Calculated properties

## AlGa₂N₄Y (space group Pm)
rMS-RPBEl results
hole mass (harmonic mean over directions): 1.680 m_e

## Na4B2O5 (space group C2/c)
r²SCAN results
electron Frohlich coupling: 3.08
electron polaron binding: 182 meV
electron polaron mass: 1.0 m_e
hole Frohlich coupling: 16.9
mean longitudinal polar phonon: 57 meV

## F₄N₂NiO₂ (space group C2/m), start: HSE06
spin-polarised G₀W₀@HSE06 (with r2SCAN+U's spin-orbit coupling added) results
band gap by G0W0 from HSE06 with spin-orbit coupling: 3.71 eV
splitting of the conduction edge between the spins by G0W0 from HSE06 with spin-orbit coupling: 0.00 eV
margin from the conduction edge up to the lowest empty d level by G0W0 from HSE06 with spin-orbit coupling: 4.11 eV

## LiC₅H₃O₄N₂·H₂O (space group P1)
r2SCAN+rVV10 results
elastic constant (C45): 9.5 GPa
elastic constant (C46): 4.8 GPa
elastic constant (C56): 3.3 GPa

## LiBa2Mg2Al5N8 (space group P-1)
HSE06 results
volume: 12 Å³ per atom

## Rb3CmAt6 (space group C2)
r2SCAN+rVV10 results
mean Bader basin volume (Rb): 30.9 Å³
mean Bader basin volume (Cm): 22.8 Å³
mean Bader basin volume (At): 63.8 Å³

## Ir₁₂Sc₂Si₇ (space group P6̄)
r²SCAN results
plasma frequency: 1.98 eV
rms Fermi velocity: 2.84 ×10⁵ m/s
resistivity times mean free path: 38.2 ×10⁻¹⁶ Ω m²
lowest plasma frequency: 1.40 eV
highest plasma frequency: 2.79 eV
resistivity times mean free path along best axis: 20.5 ×10⁻¹⁶ Ω m²

## Ir₂Si (space group Fm3̄m)
AM05 results
lowest optical phonon at the zone centre (negative if imaginary): 162.2 cm⁻¹

## Fe₂Rh₅W (space group I4/mmm)
r²SCAN results
remark: metallic, and in good metals electrons carry most of the heat
bulk over shear modulus: 1.97
longitudinal sound speed: 5.88 km/s
transverse sound speed: 3.24 km/s
mean sound speed: 3.61 km/s
Debye temperature: 450 K
minimum lattice thermal conductivity: 1.2 W/(m K)

## FePdPtRh (space group I4̄m2)
r2SCAN + spin-orbit coupling results
magnetic anisotropy constant: 10.4 MJ/m³
magnetic anisotropy energy: 3.7 meV per magnetic atom
magnetic anisotropy field: 25 T
magnetic hardness parameter: 3.42
bound on the energy product: 223 kJ/m³
spin magnetisation: 1.06 T

## Mg₂NiY (space group Cmcm)
r²SCAN results
interband ε2 (0.5 eV): 89
interband ε2 (0.75 eV): 55
interband ε2 (1 eV): 30
interband ε2 (1.25 eV): 24
interband ε2 (1.5 eV): 23
interband ε2 (2 eV): 22

## CdSe₄Sn₃ (space group R3̄m), (101̄0) slab, 3.6 Å thick
PBEsol results
surface electron affinity: 4.4 eV

## RbAg(NO3)F (space group P-6m2)
r²SCAN results
energy of formation: -1.1 eV per atom

## BiGe₂InTe₅ (space group Cm)
HSE06 results
theoretical band gap: 0.7 eV

## silicon monotelluride (space group Cmc2₁)
r2SCAN+D3(BJ) results
lattice constant a: 3.834 Å
lattice constant b: 14.73 Å
lattice constant c: 4.060 Å

## In4P3Sb (space group Amm2)
PET-MAD-S 1.6 (machine-learned potential) results
lowest optical phonon at the zone centre (negative if imaginary): 39.12 cm⁻¹

## CaNb2O4 (space group Pbcm), neutral O vacancy, site 4d at 0.49 0.64 0.25, O-rich
r²SCAN results
unrelaxed formation energy: 5.98 eV
change of net moment: 0.0 μB

## cesium triborate (space group P2₁2₁2₁)
HSE06 results
theoretical least direct gap: 7.25 eV
theoretical band gap with spin-orbit coupling: 7.21 eV
lab value: optical gap = 7.42 eV (absorption edge)

## praseodymium metaborate (space group C2/c)
r²SCAN results
electronic permittivity: 3.14
ionic permittivity: 5.03
refractive index: 1.77
birefringence: 0.093
reflectance below the gap: 0.078
electronic polarisability: 10.3 Å³ per formula unit

## CsF₅MgRb₂ (space group Immm)
r²SCAN results
electrons per atom (filled shells, Cs 5p): 5.9
band centre from the valence band top (filled shells, Cs 5p): -4.74 eV
electrons per atom (filled shells, Rb 4p): 6.0
band centre from the valence band top (filled shells, Rb 4p): -7.30 eV
electrons per atom (filled shells, F 2p): 5.8
band centre from the valence band top (filled shells, F 2p): -0.72 eV

## CaF₉K₃Ni₂ (space group P3̄m1)
r2SCAN+U results
net moment: 0.0 μB per atom

## Ag₂BaS₄Sn (space group I222)
r²SCAN results
rms displacement along one axis (S, 0 K): 5.7 pm
rms displacement along one axis (S, 300 K): 11.9 pm
rms displacement along one axis (Ag, 0 K): 5.4 pm
rms displacement along one axis (Ag, 300 K): 16.6 pm
rms displacement along one axis (Sn, 0 K): 4.0 pm
rms displacement along one axis (Sn, 300 K): 10.5 pm

## Ca₄GeN₄ (space group P1̄)
r²SCAN results
field gradient Vzz (Ge): -2.90 ×10²¹ V/m²
field gradient's asymmetry (Ge): 0.58
quadrupole coupling size (Ge): 13.7 MHz
highest NQR line (Ge): 2.22 MHz

## cubic CaF₂(110)/orthorhombic Bi₂SiO₅(110) stack
r2SCAN+rVV10 results
work of separation: 1.09 J/m²
shortest distance across: 2.24 Å
interface dipole: -0.0373 eV

## Pd₂RhSr₈ (space group C2/m)
r2SCAN+rVV10 results
mean Bader basin volume (Sr): 37.8 Å³
mean Bader basin volume (Rh): 55.1 Å³
mean Bader basin volume (Pd): 48.2 Å³

## 2H-silicon carbide (space group P6₃mc), C interstitial (Cᵢ)
r2SCAN with HSE06 band edges results
emission width at 300 K (electron capture at charge +1): 0.54 eV

## gallium(III) arsenide, complex of Li at an interstitial site and a Zn dopant on a Ga site (Liᵢ–Zn_Ga)
HSE06 results
net spin moment (charge 0): 0 μB

## PdPtGa (space group Pnma)
r²SCAN results
permittivity at 633 nm (ε1): -8.4
permittivity at 633 nm (ε2): 22

## Cu₂S₃Si (space group Cmc2₁), holes
HSE06 + spin-orbit coupling results
Seebeck coefficient at 300 K (doping 1e+18 per cm³): 513 μV/K
Seebeck coefficient at 300 K (doping 1e+19 per cm³): 318 μV/K
Seebeck coefficient at 300 K (doping 1e+20 per cm³): 144 μV/K
Seebeck coefficient at 300 K (doping 1e+21 per cm³): 57 μV/K

## Bi3ScS6 (space group P21/m), temperature: 300
r2SCAN+rVV10 results
lattice thermal conductivity along c at 300 K by the Boltzmann equation in r2SCAN: 1.11 W/(m K)

## GaGePt₂Sr (space group P4/nmm)
r²SCAN results
states at the Fermi level per eV per atom of its element (Sr 4d): 0.37
states at the Fermi level per eV per atom of its element (Pt 5d): 0.30
states at the Fermi level per eV per atom of its element (Ga 4s): 0.089
states at the Fermi level per eV per atom of its element (Ga 4p): 0.36
states at the Fermi level per eV per atom of its element (Ge 4s): 0.048
states at the Fermi level per eV per atom of its element (Ge 4p): 0.43

## Ag₃AuY₄ (space group P4/mmm)
r²SCAN results
theoretical band gap with spin-orbit coupling: 0.00 eV